We ran DFT (r2SCAN) on HfFe4Al8 [I4/mmm] (remark: without LO-TO splitting) and found that its highest optical phonon frequency at Γ is 427 1/cm.

We ran DFT (r2SCAN) on LiMg2ReN4 [Pmn21] (temp. 600 K) and found that its 50% thermal conductivity accumulation frequency is 72 1/cm and its 90% thermal conductivity accumulation frequency is 211 1/cm.

We ran hybrid DFT (HSE06) on BaLa2Y2O7 [Cmc21] and found that its net magnetic moment μ is 0.00 μ_B/atom.

When Sc5MnRh6 [Immm] is calculated with DFT (r2SCAN), the net magnetic moment μ is 0.38 μ_B/atom.

We ran r2SCAN+rVV10 on TlGdSe2 [R-3m] and found that its energy above hull (E_hull) is 0.0 meV per atom, its cohesive energy is 4.59 eV/atom, its D_calc is 7.42 g/cm^3 and its formation energy per atom including spin-orbit coupling is -1.536 eV/atom. When TlGdSe2 (monoclinic) is measured, the density is 7.13 g/cm³ (X-ray).

We ran DFT (r2SCAN) on PtCuAu2 [P4mm] and found that its resistivity–mean free path product along the worst axis is 11.3 ×10⁻¹⁶ Ω m².

We ran r2SCAN+rVV10 on Ta2PtSe2S4 [C2/m] and found that its theoretical SOC-corrected band gap is 0.00 eV.

We ran DFT (LDA) on the (11-20) surface plane of SnSi8C [R3m] (7.5-Å-thick slab) (remark: doubtful: it includes the strain energy of another functional's geometry) and found that its surface energy σ is 1.00 J/m2.